Computed values

According to r2SCAN+rVV10, hexagonal Ti₂Nb₇WSe₁₆ in #187 has a formation enthalpy of -1.09 eV per atom.
At the r2SCAN meta-GGA level, ZrNiIn2 in Cmcm shows a mean atoms-in-molecules (AIM) charge on Zr of 1.39 e, a mean atoms-in-molecules (AIM) charge on Ni of -0.87 e and a mean atoms-in-molecules (AIM) charge on In of -0.26 e.
At the HSE06 hybrid DFT level, interstitial N in wurtzite ZnO in P63mc (remark: further charges may be stable) shows a ZPL position for hole capture by a center of charge 0 of 1.93 eV, a relaxation energy E_rel (hole capture, initial charge 0) of 1.08 eV, an average vibrational quantum for hole capture by a center of charge 0 of 97 meV, a lower bound on the electron–phonon coupling strength (Huang–Rhys S) for hole capture at defect charge 0 of 11.2, a classical nonradiative hole-trapping barrier (defect charge 0 before capture) of 0.17 eV and an emission peak energy for radiative hole capture in charge state 0 of 0.85 eV.
According to r2SCAN + spin-orbit coupling, tetragonal Ga₂GeTe in #122 (remark: The undoped crystal's own electrons and holes change the coefficient by 10 μV/K or more up to 10¹⁸ per cm³ at 900 K, and the second set's often at heavier doping and lower temperature too. Those values hang on the gap, and on giving electrons and holes the same relaxation time. r2SCAN usually makes a gap too narrow. HSE06 gives these bands a gap of 1.00 eV) has an undoped thermopower at 600 K with ∇T along a of -403 μV/K, an undoped thermopower at 900 K with ∇T along a of -286 μV/K, an undoped c-axis Seebeck coefficient at 600 K of -412 μV/K and an undoped c-axis Seebeck coefficient at 900 K of -291 μV/K.
According to HSEsol, NbMoCdC in P-3m1 has a D(E) averaged from about 0.2 eV below to about 0.2 eV above E_F of 0.439 states/eV per atom.
At the r2SCAN+U level, BaAgFeF7 in Cc shows an energy above the ground-state hull of 24 meV per atom and a theoretical density of 5.01 g/cm³.
At the r2SCAN meta-GGA level, cubic RbTcF₆ in #225 shows a formation enthalpy of -2.44 eV per atom.
According to HSE06 hybrid DFT, monoclinic LiAg₂SbSeS₃ in #7 has a calculated direct band gap of 1.75 eV.